DFT results

[rev-vdW-DF2] tantalum tungsten telluride TaWTe2 (P-6): density ρ = 9.29 g/cm^3, energy above the lowest-energy combination of other phases = 215 meV per atom, density of states at the Fermi level = 0.65 per eV per atom